Computed values

Calculations on triclinic ZrLi2SiO5 [P-1] with DFT (r2SCAN) yield a total spin moment per formula unit of 0.00 μB.
Calculations on Y15NiSe16S16 [P1] with DFT (r2SCAN) (remark: the magnetic order is undecided) yield a total spin moment per formula unit of 1.00 μB.
With DFT (PBE), we obtain for tetragonal titanium tantalum oxide Ti2Ta7O9 [P4/mmm] a total spin moment per formula unit of 0.00 μB.
Calculations on tetragonal Pr2GeS [P4/mmm] with DFT (r2SCAN) (remark: 4f moments left out) yield a total spin moment per formula unit of 0.00 μB.